DFT results

Compound & Symmetry & Case & Functional & Acceptor transition level of the dopant relative to the valence-band maximum [eV] & Ionisation energy of the defect's deepest level with respect to the closer band edge [eV] \\
\hline
K3Y3AgMg3CdAlSe5S7 & P1, no. 1 & P-on-S substitution (P_S) & r2SCAN+rVV10, against HSE06's band edges & 0.77 & 0.77 \\